Calculated properties

DFT-r2SCAN gives NaHgCdGaPo4 [I-4] (element: Ga) a Vzz(Ga) of 0.91 10²¹ V/m², a ηQ(Ga) of 0.00, a ⁶⁹Ga quadrupole coupling constant of 3.77 MHz and a pure quadrupole resonance frequency of ⁶⁹Ga of 1.89 MHz.